{"formula": "monoclinic iron(III) arsenate", "xc": "r²SCAN+U", "Fe root mean square displacement (1D RMSD) at 0 K [angstrom]": 0.040, "As root mean square displacement (1D RMSD) at 0 K [angstrom]": 0.035, "O root mean square displacement (1D RMSD) at 0 K [angstrom]": 0.061}
{"formula": "SrAu2SnSe4", "sg": "I222", "case": "at 4 GPa", "xc": "DFT-PBEsol", "calculated VBM–CBM gap [eV]": 0.00}
{"formula": "Cs₂Cu₂Se₄Ti", "sg": "P4₂/mcm, no. 132", "xc": "r²SCAN+rVV10", "effective mass of electrons in the (001) plane [mₑ]": 0.83, "m_e*[001] [mₑ]": 1.9}
{"formula": "C₂InLiN₄", "sg": "Pbcn, no. 60", "xc": "DFT-r2SCAN", "EFG V_zz (Li) [×10²¹ V/m²]": 0.04, "asymmetry parameter of the electric field gradient at Li": 0.52, "magnitude of e²qQ/h at the Li site [MHz]": 0.039, "highest Li NQR frequency [MHz]": 0.020, "EFG V_zz (In) [×10²¹ V/m²]": 2.45, "asymmetry parameter of the electric field gradient at In": 0.50}
{"formula": "tetragonal lanthanum oxide fluoride", "sg": "P4/nmm, no. 129", "case": "Mg_La defect", "xc": "r²SCAN with HSE06 band edges", "remark": "further charges may be stable", "full width at half maximum of the emission band at 300 K for electron capture at charge 0 [eV]": 0.76}
{"formula": "film of zircon-type HfSiO₄(101) on tetragonal AlGaAs₂(112) [zincblende (110)]", "xc": "r²SCAN+rVV10", "work of separation [J/m2]": 0.67, "minimum atom–atom distance between film and substrate [angstrom]": 1.84, "interface dipole (ID) [eV]": -0.83}
{"formula": "C18H20MnN4O8", "sg": "P-1", "xc": "r²SCAN+rVV10", "K_0 [GPa]": 22}
{"formula": "uranyl dichloride (UO₂Cl₂)", "sg": "Pnma, no. 62", "case": "temp. 300 K", "xc": "DFT-r2SCAN", "cubic anharmonicity of the forces at classical thermal amplitudes as a percentage of the harmonic term": 16}
{"formula": "Ca₅MgSr₂", "sg": "I4/mmm, no. 139", "xc": "DFT-r2SCAN", "enthalpy of formation [eV per atom]": 0.02}
{"formula": "R-3m AgScO2(0001) on R-3m Sb2Te3(0001)", "xc": "r²SCAN+rVV10", "work of separation [J/m2]": 0.987, "minimum atom–atom distance between film and substrate [angstrom]": 2.72, "interface dipole (ID) [eV]": -0.268}
{"formula": "ScTiAg4Al2", "sg": "P4/mmm", "xc": "DFT-r2SCAN", "shear modulus G [GPa]": 34.9, "Young's modulus E [GPa]": 95.2, "Poisson's ratio": 0.36, "ρ [g cm⁻³]": 7.06, "bulk modulus B [GPa]": 115, "universal anisotropic index": 6.7}
{"formula": "Fe2(SeO3)3", "sg": "P63/m", "case": "at 300 K", "xc": "r²SCAN+U", "median velocity of phonons carrying heat along the best-conducting direction [km/s]": 2.3, "median relaxation time τ of the heat carriers in the direction of maximum thermal conductivity [ps]": 11}